DFT results

Mn3RhP2 [Pmc21] by DFT-r2SCAN -> elastic constant (C11) 165 GPa, elastic constant (C12) 78.1 GPa, elastic constant (C13) 70.0 GPa, elastic constant (C22) 230 GPa, elastic constant (C23) 63.5 GPa, elastic constant (C33) 160 GPa
AgSbSe3 [C2/m] by r2SCAN+rVV10 -> elastic constant (C44) 16.3 GPa, elastic constant (C55) 7.5 GPa, elastic constant (C66) 7.5 GPa, elastic constant (C15) -6.5 GPa, elastic constant (C25) -3.8 GPa, elastic constant (C35) 3.9 GPa
BiSc2IrO8 [Cmmm] by DFT-r2SCAN -> elastic constant (C44) 76.2 GPa, elastic constant (C55) 101 GPa, elastic constant (C66) 29.0 GPa
BiMnVO5 [P-1] by r2SCAN+U -> elastic constant (C44) 32.9 GPa, elastic constant (C55) 40.5 GPa, elastic constant (C66) 28.7 GPa, elastic constant (C14) 1.4 GPa, elastic constant (C15) -2.9 GPa, elastic constant (C16) 8.7 GPa